DFT results

1. hcp Mg (P6₃/mmc): LDA (VWN) (remark: doubtful) average electron speed at the Fermi level 9.387 10⁵ m/s